According to r2SCAN meta-GGA, HfTiInC (P-3m1) has a density of states at the Fermi level of 0.27 per eV per atom.
At the r2SCAN meta-GGA level, Ni14PtSn (Amm2) shows a density of states at the Fermi level of 0.97 per eV per atom.
At the r2SCAN meta-GGA level, monoclinic Ag1 Ga2 Zn8 (C2/m) shows a density of states at the Fermi level of 0.21 per eV per atom.
According to r2SCAN meta-GGA, tetragonal Au4 Nb5 Si4 (I4/m) has a density of states at the Fermi level of 0.41 per eV per atom.
According to r2SCAN meta-GGA, Zn2Sn2As3N (C2) has a density of states at the Fermi level of 0.002 per eV per atom.
According to r2SCAN meta-GGA, Mg4In3 (I4/mmm) has a density of states at the Fermi level of 0.36 per eV per atom.
According to r2SCAN meta-GGA, monoclinic Co3 Ga5 Mg2 (C2/c) has a density of states at the Fermi level of 0.37 per eV per atom.
At the r2SCAN meta-GGA level, orthorhombic Co3 Ge1 N1 (Cmcm) shows a density of states at the Fermi level of 0.28 per eV per atom.
According to r2SCAN meta-GGA, MgRuPtAl (F-43m) has a density of states at the Fermi level of 0.29 per eV per atom.
At the r2SCAN meta-GGA level, PdIn (Pm-3m) shows a density of states at the Fermi level of 0.31 per eV per atom.
At the r2SCAN meta-GGA level, HfTiMnFe (F-43m) shows a density of states at the Fermi level of 0.93 per eV per atom.
According to r2SCAN meta-GGA, monoclinic Ag1 Au1 La2 (P2_1/m) has a density of states at the Fermi level of 0.68 per eV per atom.
According to r2SCAN meta-GGA, Ta3Nb3Au (P-1) has a density of states at the Fermi level of 0.85 per eV per atom.
According to r2SCAN meta-GGA, cubic Mg1 Rh2 Sn1 (Fm-3m) has a density of states at the Fermi level of 0.40 per eV per atom.
At the r2SCAN meta-GGA level, rhombohedral Mn2 N1 Ru1 (R3m) shows a density of states at the Fermi level of 0.57 per eV per atom.
According to r2SCAN meta-GGA, tetragonal Al3 Ga1 Pt4 Y2 (P-4m2) has a density of states at the Fermi level of 0.50 per eV per atom.
At the r2SCAN+rVV10 level, La4Br5Cl (C2/m) shows a density of states at the Fermi level of 0.32 per eV per atom.
At the r2SCAN meta-GGA level, tetragonal Ge1 Rh2 Sc1 (I4/mmm) shows a density of states at the Fermi level of 0.25 per eV per atom.
At the r2SCAN+U+rVV10 level, rhombohedral Cl8 Co2 Rb3 (R-3m) shows a density of states at the Fermi level of 0.57 per eV per atom.
According to r2SCAN meta-GGA, orthorhombic Au1 Ra2 (Pnnm) has a density of states at the Fermi level of 0.77 per eV per atom.
At the r2SCAN meta-GGA level, monoclinic In4 Sn2 Sr3 (C2/m) shows a density of states at the Fermi level of 0.21 per eV per atom.
At the r2SCAN meta-GGA level, orthorhombic Ge1 Mn1 Pd14 (Amm2) shows a density of states at the Fermi level of 1.23 per eV per atom.
According to r2SCAN+rVV10, monoclinic Cu1 Pt1 Se4 (C2/m) has a density of states at the Fermi level of 0.42 per eV per atom.
At the r2SCAN meta-GGA level, orthorhombic Al5 Ca1 Zn2 (Immm) shows a density of states at the Fermi level of 0.25 per eV per atom.
At the r2SCAN meta-GGA level, monoclinic Ba1 Zn2 (C2/m) shows a density of states at the Fermi level of 0.47 per eV per atom.
At the r2SCAN meta-GGA level, tetragonal Ba2 Pt1 (P4_2/mnm) shows a density of states at the Fermi level of 0.35 per eV per atom.
At the r2SCAN meta-GGA level, tetragonal La2 P4 Zn1 (P-4m2) shows a density of states at the Fermi level of 0.21 per eV per atom.
According to r2SCAN meta-GGA, rhombohedral As5 Fe12 (R32) has a density of states at the Fermi level of 0.45 per eV per atom.
At the r2SCAN meta-GGA level, trigonal La2 Pd9 Sn4 (P-3m1) shows a density of states at the Fermi level of 0.51 per eV per atom.
According to r2SCAN meta-GGA, monoclinic Ca2 Ga1 Rh2 Sn3 (Cm) has a density of states at the Fermi level of 0.39 per eV per atom.
At the r2SCAN meta-GGA level, Sc5Au2In4 (Pbam) shows a density of states at the Fermi level of 0.55 per eV per atom.
At the r2SCAN meta-GGA level, orthorhombic Ru1 Sr1 Y3 (Pmma) shows a density of states at the Fermi level of 0.76 per eV per atom.